First-principles data

C4H3NO3 (space group P21/c)
functional: r²SCAN+rVV10
energy separation ΔE to the next valence band: 0.00 eV